DFT results

orthorhombic Pd4La3Ge4 (Immm, #71), neutral Pd-site vacancy, Wyckoff position 4i (0, 0, 0.25), Pd-rich limit by r²SCAN -> energy of formation 1.68 eV
orthorhombic InAuCa (Pnma, #62), neutral In-site vacancy, indium-rich environment by r²SCAN -> energy of formation 1.70 eV
trigonal Zn8S5SeTe2 (P3m1, #156), neutral Se antisite on the S site (site 2 of 5), 48-site supercell, all Δμ = 0 relative to the elemental phases by LDA (remark: doubtful: it includes the strain energy of another functional's geometry) -> energy of formation 0.35 eV
trigonal Hg2CdMgSe4 (P3m1, #156), neutral interstitial O, 32-site supercell, all Δμ = 0 relative to the elemental phases by r²SCAN -> energy of formation -0.83 eV
tetragonal SnSr4P (P4/mmm, #123), neutral P-site vacancy, 24-site supercell, all Δμ = 0 relative to the elemental phases by HSE (remark: doubtful: it includes the strain energy of another functional's geometry) -> energy of formation 3.83 eV
tetragonal AlPtY2 (P4/mmm, #123), neutral Pt antisite on the Al site, 32-site supercell, all Δμ = 0 relative to the elemental phases by SCAN+rVV10 (remark: doubtful: it includes the strain energy of another functional's geometry) -> energy of formation -1.75 eV
monoclinic Si3Ge2Sn (Pm, #6), neutral Sn-site vacancy (next to 1 Ge and 3 Si), 24-site supercell, all Δμ = 0 relative to the elemental phases by r²SCAN+SOC (remark: doubtful: it includes the strain energy of another functional's geometry) -> energy of formation 1.63 eV
trigonal Ti3SiCN (P-3m1, #164), neutral C-site vacancy, 48-site supercell, all Δμ = 0 relative to the elemental phases by r²SCAN -> energy of formation 2.53 eV
tetragonal Ga2Mg3Si3N8 (P-4, #81), neutral Mg-site vacancy (site 2 of 2), 32-site supercell, all Δμ = 0 relative to the elemental phases by HSE (remark: doubtful: it includes the strain energy of another functional's geometry) -> energy of formation 6.39 eV
rhombohedral ZnBa3O4 (R-3c, #167), neutral Ba antisite on the Zn site, 32-site supercell, all Δμ = 0 relative to the elemental phases by PET-OMat-S (machine-learned potential) -> energy of formation 0.38 eV
2H-MoS2, neutral S-site vacancy, sulfur-rich environment by r²SCAN+rVV10 -> energy of formation 3.04 eV
monoclinic LaP5O14 (P21/c, #14), neutral O-site vacancy, 4e site (0.27, 0.09, 0.38), under O-rich conditions by r²SCAN -> energy of formation 3.86 eV
hexagonal GaRuSc (P-62m, #189), neutral Ga-site vacancy (next to 3 Ru and 6 Sc), 27-site supercell, all Δμ = 0 relative to the elemental phases by r²SCAN+SOC -> energy of formation 2.17 eV
tetragonal AlCuSc2 (P4/mmm, #123), neutral Sc-site vacancy, 32-site supercell, all Δμ = 0 relative to the elemental phases by r²SCAN (remark: doubtful) -> energy of formation 1.74 eV
rhombohedral MgSnB2O6 (R-3, #148), neutral O-site vacancy, oxygen-rich environment by r²SCAN -> energy of formation 5.67 eV
rhombohedral Zr4ScSe8 (R-3m, #166), neutral interstitial Ar, 26-site supercell, all Δμ = 0 relative to the elemental phases by GGA-PBEsol -> energy of formation 2.70 eV
rhombohedral TiMnF6 (R-3, #148), neutral Ti self-interstitial, 32-site supercell, all Δμ = 0 relative to the elemental phases by GAM (remark: doubtful: it includes the strain energy of another functional's geometry) -> energy of formation 0.53 eV
tetragonal Al3Rh4Ti (P4/mmm, #123), neutral Rh-site vacancy, 32-site supercell, all Δμ = 0 relative to the elemental phases by LDA (remark: doubtful: it includes the strain energy of another functional's geometry) -> energy of formation 1.92 eV
orthorhombic Ge3Si (Cmcm, #63), neutral interstitial Cu, Ge-rich limit, 32-atom supercell by HSE (remark: doubtful: it includes the strain energy of another functional's geometry) -> energy of formation 1.96 eV
Mg4RhAu2Ag (R-3m), neutral Mg vacancy (next to 1 Ag, 4 Au, 6 Mg and 3 Rh), 32-atom cell, from the pure elements by GGA-PBEsol -> energy of formation 1.40 eV
Ga2TeS, neutral Ga vacancy (next to 1 Ga and 3 S) in a sheet, 48-atom cell, from the pure elements by LDA (remark: doubtful: it includes the strain energy of another functional's geometry) -> energy of formation 2.74 eV
cubic GaIn8Pt3 (Pm-3m, #221), neutral Pt-site vacancy, 24-site supercell, all Δμ = 0 relative to the elemental phases by rMS-RPBEl (remark: doubtful: it includes the strain energy of another functional's geometry) -> energy of formation 2.01 eV
trigonal Al3InB2P6 (P3m1, #156), neutral Al-site vacancy (site 2 of 3), 36-site supercell, all Δμ = 0 relative to the elemental phases by GGA-PBEsol -> energy of formation 3.29 eV
Ba3YB9O18 (P63/m), neutral B vacancy, site 6h at 0.5 0.12 0.25, B-rich by r²SCAN -> energy of formation 9.09 eV